DFT results

Compound; Symmetry; System; Theory; Remark; Result
aluminum nitride; -; C incorporated on the N sublattice adjacent to C incorporated on the N sublattice; PBE0; C_N–C_N(+3) may not be converged; (+3/+2) triple donor level above the valence band 1.41 eV
hexagonal F6 Rb2 Th1; P-62m; F-site vacancy, site 3g at 0.67 0 0.5; DD-RSH-CAM; further charges may be stable; "(+1/0) donor level above the valence band 9.95 eV; (+1/0) donor level below the conduction band 2.71 eV; (0/-1) acceptor level above the valence band 11.57 eV; (0/-1) acceptor level below the conduction band 1.10 eV"
monoclinic N3 Sr2 Ta1; C2/c; Sr on the Ta site; r2SCAN with HSE06 band edges; -; "(0/-3) transition level above the valence band 2.32 eV; (0/-3) transition level below the conduction band 1.19 eV"
tetragonal K1 La1 Na1 Nb1 O5; P4/nmm; Ba incorporated on the K sublattice; DD-RSH-CAM; further charges may be stable; "(+1/0) donor level above the valence band 5.76 eV; (+1/0) donor level below the conduction band 1.00 eV"
pyrochlore-type scandium disilicate; -; Ce incorporated on the Sc sublattice; HSE; -; "(+1/0) donor level above the valence band 2.96 eV; (+1/0) donor level below the conduction band 2.72 eV"
K2AgSb3O9; Pn-3; Sr on Ag's site; r2SCAN with HSE06 band edges; -; "(+1/0) donor level above the valence band 2.86 eV; (+1/0) donor level below the conduction band 0.05 eV"
In6TeO12; R-3; Sn on In's site; HSE; -; "(+1/0) donor level above the valence band 2.86 eV; (+1/0) donor level below the conduction band 0.01 eV"
orthorhombic magnesium germanium nitride; -; Ge on the Mg site; HSE; further charges may be stable; "(+2/0) transition level above the valence band 3.18 eV; (+2/0) transition level below the conduction band 0.97 eV"
monoclinic ordered Mg0.25Zn0.75O; Cm; Mg self-interstitial; r2SCAN with HSE06 band edges; further charges may be stable; "(+2/+1) double donor level above the valence band 2.85 eV; (+2/+1) double donor level below the conduction band 0.22 eV; (+1/0) donor level above the valence band 3.02 eV; (+1/0) donor level below the conduction band 0.05 eV"
monoclinic ordered ZnTe0.5Se0.5; Cm; F incorporated on the Te sublattice, site 2a at 0.43 0 0.8; DD-RSH-CAM; -; "(+1/-1) transition level above the valence band 1.78 eV; (+1/-1) transition level below the conduction band 0.81 eV"
α-triphosphorus pentanitride; C2/c; N-site vacancy, site 8f at 0.13 0.36 0.19; DD-RSH-CAM; further charges may be stable; "(-2/-3) triple acceptor level above the valence band 6.25 eV; (-2/-3) triple acceptor level below the conduction band 0.17 eV"
sulvanite-type Cu3TaS4; P-43m; Cl on S's site; r2SCAN with HSE06 band edges; -; "(+1/0) donor level above the valence band 1.93 eV; (+1/0) donor level below the conduction band 0.99 eV; (0/-1) acceptor level above the valence band 2.65 eV; (0/-1) acceptor level below the conduction band 0.27 eV"
a-O0.625Al0.25Hf0.125; -; K interstitial, mean over sites; HSE; "this method failed its lab check; a learned potential made the glass; the carrier often lies away from the defect"; "(+1/0) donor level above the valence band 5.09 eV; (+1/0) donor level below the conduction band 0.64 eV"
orthorhombic Ba1 Ga1 Nd1 O4; P212121; Ga-site vacancy; HSE; 4f levels left out; "(+1/-1) transition level above the valence band 1.68 eV; (+1/-1) transition level below the conduction band 3.80 eV; (-1/-3) transition level above the valence band 1.79 eV; (-1/-3) transition level below the conduction band 3.68 eV"
m-zirconium dioxide; -; Sr incorporated on the Zr sublattice adjacent to Ca incorporated on the Zr sublattice; PBE0; "the host may rearrange around Ca_Zr–Sr_Zr(0); the host may rearrange around Ca_Zr–Sr_Zr(-2)"; (0/-2) transition level above the valence band 1.79 eV
monoclinic Ag1 In1 S1 Te1; Cc; Ag-site vacancy; r2SCAN+rVV10 with HSE06 band edges; -; "(0/-1) acceptor level above the valence band 0.04 eV; (0/-1) acceptor level below the conduction band 1.11 eV"
YCuSe2; C2/m; As on Se's site, site 4i at 0.38 0 0.71; r2SCAN with HSE06 band edges; -; "(0/-1) acceptor level above the valence band 0.12 eV; (0/-1) acceptor level below the conduction band 1.85 eV"
tetragonal Ag1 K1 O1; I4/mmm; C incorporated on the O sublattice; r2SCAN with HSE06 band edges; -; "(+2/+1) double donor level above the valence band 0.07 eV; (+2/+1) double donor level below the conduction band 2.87 eV; (+1/0) donor level above the valence band 1.66 eV; (+1/0) donor level below the conduction band 1.28 eV; (0/-1) acceptor level above the valence band 2.30 eV; (0/-1) acceptor level below the conduction band 0.64 eV"
beta-gallium(III) oxide; -; In incorporated on the Ga sublattice adjacent to C incorporated on the O sublattice; PBE0; -; "(0/-1) acceptor level above the valence band 4.12 eV; (-1/-2) double acceptor level above the valence band 4.17 eV"
Mg2CdSe3; Cc; Tm on Cd's site; r2SCAN+rVV10 with HSE06 band edges; 4f levels left out; "(+1/0) donor level above the valence band 2.84 eV; (+1/0) donor level below the conduction band 0.05 eV"
tetragonal Ag1 Cu2 Se4 Ta1; P-42m; Cu on the Ta site; r2SCAN+rVV10 with HSE06 band edges; -; "(-2/-3) triple acceptor level above the valence band 2.26 eV; (-2/-3) triple acceptor level below the conduction band 0.05 eV"
monoclinic P3 Sc1 Sr3; P21/c; H interstitial; r2SCAN+rVV10 with HSE06 band edges; -; "(+1/-1) transition level above the valence band 1.32 eV; (+1/-1) transition level below the conduction band 1.02 eV"
monoclinic hafnia; P21/c; In incorporated on the Hf sublattice adjacent to Al incorporated on the Hf sublattice; PBE0; the host may rearrange around Al_Hf–In_Hf(0); (0/-2) transition level above the valence band 1.95 eV
tetragonal ordered CdSe0.5S0.5; P-4m2; In incorporated on the Cd sublattice; r2SCAN+rVV10 with HSE06 band edges; -; "(+1/0) donor level above the valence band 1.74 eV; (+1/0) donor level below the conduction band 0.02 eV"
trigonal O6 Sb1 Sc1 Ti1; P-31c; W incorporated on the Sb sublattice; HSE; -; "(+1/0) donor level above the valence band 3.47 eV; (+1/0) donor level below the conduction band 0.96 eV; (0/-1) acceptor level above the valence band 3.69 eV; (0/-1) acceptor level below the conduction band 0.74 eV"
monoclinic B1 Cu1 S1 Se1; Cc; Cu-site vacancy; r2SCAN with HSE06 band edges; -; "(0/-1) acceptor level above the valence band 0.07 eV; (0/-1) acceptor level below the conduction band 2.31 eV"
rhombohedral hafnium disulphide; R-3m; Hf self-interstitial; HSE; -; "(+4/+3) transition level above the valence band 1.11 eV; (+4/+3) transition level below the conduction band 0.67 eV"
trigonal Ag2 In1 O4 Sc1; P-3m1; Ag on the In site; HSE; -; "(+1/0) donor level above the valence band 0.03 eV; (+1/0) donor level below the conduction band 2.15 eV; (0/-1) acceptor level above the valence band 1.14 eV; (0/-1) acceptor level below the conduction band 1.04 eV"
Ra2In2O5; Ima2; interstitial Ra; r2SCAN with HSE06 band edges; further charges may be stable; "(+2/+1) double donor level above the valence band 1.83 eV; (+2/+1) double donor level below the conduction band 0.06 eV; (+1/0) donor level above the valence band 1.87 eV; (+1/0) donor level below the conduction band 0.01 eV"
cubic Sc2O3; Ia-3; Si on Sc's site next to Si on Sc's site; HSE; the host may rearrange around Si_Sc–Si_Sc(+4); "(+4/+3) transition level above the valence band 0.43 eV; (+4/+3) transition level below the conduction band 5.27 eV"
orthorhombic Ba2 Bi2 Ca1; Cmc21; H interstitial; HSE; -; "(+1/-1) transition level above the valence band 0.47 eV; (+1/-1) transition level below the conduction band 0.90 eV"
rhombohedral Ga4 Hg1 Sb4 Te1; R3m; Ga-site vacancy, site 3a at 0 0 0.2; r2SCAN+rVV10 with HSE06 band edges; -; "(0/-1) acceptor level above the valence band 0.02 eV; (0/-1) acceptor level below the conduction band 0.55 eV; (-1/-2) double acceptor level above the valence band 0.14 eV; (-1/-2) double acceptor level below the conduction band 0.43 eV; (-2/-3) triple acceptor level above the valence band 0.39 eV; (-2/-3) triple acceptor level below the conduction band 0.19 eV"